When GaCoCe [C2/m] is calculated with r2SCAN, the nearest-neighbour Ce–Co distance is 2.11 Å and the nearest-neighbour Co–Ga distance is 2.49 Å.
When K2LiSb [Cmcm] is calculated with optPBE-vdW, the polycrystalline transverse sound velocity is 1.912 km/s and the θD from the mean sound velocity is 192.0 K.
We ran r2SCAN on Si3P4 [P2_1/m] and found that its heat of formation is -0.12 eV atom⁻¹.
When holes in Sr6GeO8 [Fm-3m] is calculated with r2SCAN + SOC, the maximum S²σ/τ at room temperature is 31 ×10¹⁰ W/(m K² s), the maximum S²σ/τ at 600 K is 47 ×10¹⁰ W/(m K² s) and the maximum S²σ/τ at 900 K is 50 ×10¹⁰ W/(m K² s).
When Hf2Nb2Ge3 [C2/m] is calculated with r2SCAN, the crystal density is 9.957 g/cc, the mean NN distance is 2.698 Å, the a-axis lattice constant is 10.73 Å, the b-axis length is 3.640 Å, the unit cell dimension c is 7.042 Å and the ∠(a, c) of the conventional cell is 112.7 deg.
When U2KSe6 [Pnma] is calculated with r2SCAN+rVV10, the weighted surface energy of the Wulff shape is 0.40 J/m², the dominant facet family's share of the equilibrium crystal shape (ECS) area is 60 %, the equilibrium crystal shape (ECS) flatness is 1.53, the particle elongation (Gibbs–Wulff construction) is 2.1, the sphericity of the equilibrium crystal shape is 0.80 and the energy of formation of a 5 nm nanocrystal is -1.200 eV atom⁻¹.
When H(i) in cubic Ca2Ge is calculated with r2SCAN with HSE06 band edges (remark: further charges may be stable), the zero-phonon energy for hole capture at a centre of charge -1 is 0.83 eV and the Franck–Condon shift for hole capture at charge -1 is 0.48 eV.
We ran r2SCAN+rVV10 on the SnZn2Se4(100) surface [I-42m] (top layer 2 Se, then Zn2Sn) and found that its surface relaxation Δz of the outer Se atoms (relative to the slab center, outward positive) is 0.06 Å.
We ran r2SCAN on AgCu4Tb [F-43m] and found that its number of electrons in occupied 5d states per Tb atom is 2.6, its occupied Tb 5d band center relative to the Fermi level is -2.70 eV, its number of electrons in occupied 3d states per Cu atom is 9.7, its occupied Cu 3d band center relative to the Fermi level is -3.10 eV, its number of electrons in occupied 4d states per Ag atom is 9.8 and its occupied Ag 4d band center relative to the Fermi level is -5.11 eV.
When Ni3CrSb4 [P-3m1] is calculated with r2SCAN, the volume is 18.1 A^3/atom.
We ran r2SCAN on the (031) surface of Cu2AlS3 [Imm2] (ending in half a plane of S over Cu2Al) and found that its workfunction is 5.10 eV.
When C5H6ClN3 [P2_1/c] is calculated with r2SCAN+rVV10 shifted to the HSE06 gap, the RI at 589 nm (along b) is 1.68, the refractive index at 589 nm for light polarized at 49° to a is 1.90 and the principal refractive index at 589 nm (axis inclined 35° to c) is 2.08.
We ran r2SCAN on CoNiCuGe [F-43m] and found that its unscreened intraband plasma energy is 4.90 eV, its lowest volume plasmon energy Ep is 16.38 eV, its −ε′/ε″ (633 nm) is 0.33, its solar absorptance at zero transmittance is 41 %, its visible light transmittance of a 10 nm film is 31 % and its average imaginary part of the interband relative permittivity (800–2500 nm) is 28.
When Mg on La's site in LaHPo [P-6m2] is calculated with r2SCAN with HSE06 band edges, the (+/−) defect level above the top of the valence band is 1.12 eV and the (+/−) defect level below the bottom of the conduction band is 1.12 eV.
We ran r2SCAN on Pt4Rh5 [I4/mmm] and found that its shear modulus is 122 GPa and its elastic modulus is 319 GPa.
When MgBaTe2 [Pnma] is calculated with r2SCAN+rVV10, the average electron effective mass is 0.44 m₀.
When TiP2O7 [C2/c] is calculated with r2SCAN, the mean atoms-in-molecules (AIM) charge on Ti is 2.48 e, the mean atoms-in-molecules (AIM) charge on P is 3.90 e and the mean atoms-in-molecules (AIM) charge on O is -1.47 e.
We ran r2SCAN on Sn2Zn3Au2 [P6_3/mmc] and found that its real part of the dielectric constant at a wavelength of 633 nm is -15 and its imaginary part of the dielectric function at 633 nm is 33.
When BaAg2SnS4 [I222] is calculated with GW (G0W0 from r2SCAN), the QP weight at the VBM is 0.77 and the QP renormalization factor Z_CBM is 0.80.
We ran LAK on Ni4TaZrSi4 [Cmmm] (remark: doubtful: it includes the strain energy of another functional's geometry) and found that its ΔH_mix relative to TaNi2Si2 (I4/mmm) and ZrNi2Si2 (I4/mmm) is 7.879 meV per atom.
We ran r2SCAN on the 193Ir Mössbauer spectrum of Ga4CuIr3Sr2 [P-4m2] and found that its mean IS (vs. metallic Ir) is 0.93 mm/s.
When Ca3TeS2 [P-3m1] is calculated with HSE06 + SOC, the intrinsic carrier conc. (T = 900 K) is 1.5e+15 cm^-3.
We ran r2SCAN+rVV10 on YLa3Sb2 [Immm] and found that its spontaneous magnetization is 0.14 T and its spin polarization at the Fermi level is 0.0 %.
We ran r2SCAN on Ni3Te2 [R32] and found that its ħω_p is 3.58 eV, its Fermi velocity vF (rms) is 4.67 ×10⁵ m/s, its λ × ρ0 is 18.6 ×10⁻¹⁶ Ω m², its lowest Drude plasma frequency is 3.54 eV, its maximum plasma frequency is 3.59 eV and its ρ × λ (best axis) is 18.4 ×10⁻¹⁶ Ω m².